compound & space group & functional & result \\
\hline
La$_{2}$YScTe$_{4}$ & P2/m & r²SCAN+rVV10 & ρλ along the worst axis 15.9 ×10⁻¹⁶ Ω m² \\
Mg$_{2}$PdSn & Pmmn & DFT (r2SCAN) & ρλ along the worst axis 26.0 ×10⁻¹⁶ Ω m² \\
Ba2LaCu4O8 & Cmmm & DFT (r2SCAN) & ρλ along the worst axis 925 ×10⁻¹⁶ Ω m² \\
Ba$_{5}$Pd$_{2}$Zn$_{5}$ & C2/m & DFT (r2SCAN) & ρλ along the worst axis 31.4 ×10⁻¹⁶ Ω m² \\
CePd2P2 & #139 & DFT (r2SCAN) & ρλ along the worst axis 18.8 ×10⁻¹⁶ Ω m²; current spin polarization -14 % \\
Tm3Fe4Ge4 & Immm & DFT (r2SCAN) & ρλ along the worst axis 46.0 ×10⁻¹⁶ Ω m² \\
Sr$_{2}$AgPtO$_{6}$ & P2$_{1}$/c & DFT (r2SCAN) & ρλ along the worst axis 70.0 ×10⁻¹⁶ Ω m²; current spin polarization -100 % \\
Ca6Ag3Zn & P21/m & DFT (r2SCAN) & ρλ along the worst axis 34.3 ×10⁻¹⁶ Ω m² \\
Ca$_{2}$Co$_{5}$C$_{4}$ & Fmmm & DFT (r2SCAN) & ρλ along the worst axis 27.2 ×10⁻¹⁶ Ω m²; current spin polarization 7 % \\
FeRh$_{3}$Ga$_{2}$ & P4/mmm & DFT (r2SCAN) & ρλ along the worst axis 30.3 ×10⁻¹⁶ Ω m²; current spin polarization 61 % \\
Y$_{10}$In$_{3}$As$_{3}$ & P$\bar{6}$2m & DFT (r2SCAN) & ρλ along the worst axis 82.1 ×10⁻¹⁶ Ω m²; current spin polarization 53 % \\
PtSbSe & P3m1 & DFT (r2SCAN) & ρλ along the worst axis 17.8 ×10⁻¹⁶ Ω m² \\
Y5ZrAs6 & C2/m & DFT (r2SCAN) & ρλ along the worst axis 37.6 ×10⁻¹⁶ Ω m² \\
Zr7As4 & C2/m & DFT (r2SCAN) & ρλ along the worst axis 47.5 ×10⁻¹⁶ Ω m² \\
Ti6ZnTe2 & P-62m & DFT (r2SCAN) & ρλ along the worst axis 53.6 ×10⁻¹⁶ Ω m² \\
Ni$_{5}$AlSb & P4/mmm & DFT (r2SCAN) & ρλ along the worst axis 26.0 ×10⁻¹⁶ Ω m² \\
TiMo$_{4}$Al & C2/m & DFT (r2SCAN) & ρλ along the worst axis 15.0 ×10⁻¹⁶ Ω m² \\
Sr$_{3}$Pd$_{4}$Si$_{2}$ & C2/m & DFT (r2SCAN) & ρλ along the worst axis 65.0 ×10⁻¹⁶ Ω m² \\
Mg$_{7}$In$_{12}$Ga & R$\bar{3}$ & DFT (r2SCAN) & ρλ along the worst axis 15.1 ×10⁻¹⁶ Ω m² \\
Mn$_{4}$CuAlC$_{2}$ & P$\bar{6}$m2 & DFT (r2SCAN) & ρλ along the worst axis 105 ×10⁻¹⁶ Ω m² \\
In2Ga2Sn & C2/m & DFT (r2SCAN) & ρλ along the worst axis 20.1 ×10⁻¹⁶ Ω m² \\
Y$_{3}$Rh$_{9}$Si$_{2}$Bi$_{3}$ & P$\bar{6}$2m & DFT (r2SCAN) & ρλ along the worst axis 88.1 ×10⁻¹⁶ Ω m² \\
Mg$_{3}$ZrNi$_{4}$ & P4/mmm & DFT (r2SCAN) & ρλ along the worst axis 34.8 ×10⁻¹⁶ Ω m² \\
Pd6AlTe & P4/mmm & DFT (r2SCAN) & ρλ along the worst axis 46.2 ×10⁻¹⁶ Ω m² \\